Calculated properties

zinc-blende GaP (F-43m) by HSE06+D3 → volume of the conventional unit cell 157.9 Å³, number of atoms in the cell 8
Hg$_{3}$Zn$_{2}$Te$_{5}$ (Imm2) by DFT (PBE) → unit-cell volume 674.5 Å³, number of formula units Z 2